Calculated properties

GGA-PBEsol predicts that trigonal Fe1 Hg1 Sb2 [P-3m1] has a unit cell volume (4 atoms) of 86.12 Å³ and a volume per atom of 21.53 Å³.
r2SCAN+rVV10 predicts that triclinic Cd8 Hg3 Mn1 Te12 [P1] has a unit cell volume of 823.7 Å³ and a number of formula units Z of 1.